Simulation summary

Au2P2Se6 (No. 12) by r2SCAN+rVV10 => volume of the conventional unit cell 494.4 Å³, number of atoms in the cell 20